Computed values

PbBi3 (No. 166) was studied in r2SCAN+rVV10, where its volume of the conventional unit cell (hexagonal axes, Z = 3) equals 402.1 Å³ and its volume per atom equals 33.51 Å³.
La2Pt4ZnAg3 (C222) was studied in r2SCAN, where its conventional cell volume (Z = 2) equals 409.3 Å³.